DFT results

Q: What does PET-OMat-S (machine-learned potential) give for BaHg2AlGe in C2?
A: The conventional cell volume (Z = 2) is 264.3 Å³.